{"compound": "amorphous HfAl2O5", "system": "Cr on Al's site", "method": "hybrid DFT (HSE06)", "remark": "this method missed its lab check; a learned potential made the glass; often inside a band", "std. dev. over sites, vertical level vs. VBM, +1 → +2 [eV]": 0.16, "std. dev. over sites, vertical level vs. VBM, 0 → -1 [eV]": 0.27}